Hf5BN3 (space group Cm) by DFT (r2SCAN) → magnetic moment 0.00 μB per atom
Ag(BF4)F (space group P4/n) by hybrid DFT (HSE06) → computed band gap 2.81 eV
AgPtIrO6 (space group P-31c) by DFT (r2SCAN) → log moment slope with log volume 1.10, hydrostatic bulk modulus 84.1 GPa
cesium chromium bromide (Cs2CrBr6) (space group Fm-3m), +1% [110] uniaxial strain by PBEsol+DMFT → largest lasting moment of a d shell in the paramagnet 3.138 μB, largest instantaneous moment of a d shell 3.376 μB